[r2SCAN] half-Heusler TmNiBi: volume of the conventional unit cell = 267.0 Å³, number of atoms in the cell = 12
[r2SCAN] LaCoBeSi2 in I-4m2: conventional cell volume (Z = 2) = 161.4 Å³
[PBEsol] Ca3IrO6 in Fm-3m (remark: doubtful): unit cell volume = 533.6 Å³, number of atoms in the cell = 40, volume per atom = 13.34 Å³
[PBE] LaGaAl2O6 in R3: unit-cell volume (hexagonal axes, Z = 3) = 321.9 Å³, volume per atom = 10.73 Å³